* Co2ZrSi2 (space group I4/mmm, No. 139), at 15 GPa: PBEsol c33 441.0 GPa, c44 151.0 GPa, Poisson's ratio from the Hill-averaged bulk and shear moduli 0.273, aggregate compressional wave velocity VP 7.949 km s⁻¹, transverse wave speed cT in a polycrystalline solid 4.444 km s⁻¹, elastic Debye temperature θD 637.7 K
* ZnAlInSe4 (space group I-4): PBEsol c33 55.99 GPa, c44 27.08 GPa, highest Γ-point phonon frequency of the simulation cell 359.4 cm-1, energy of mixing ΔE_mix (reference states: ZnIn2Se4 and ZnAl2Se4, both in space group I-4) 0.723 meV atom⁻¹, Poisson's ratio from the Hill-averaged bulk and shear moduli 0.267, aggregate compressional wave velocity VP 3.681 km s⁻¹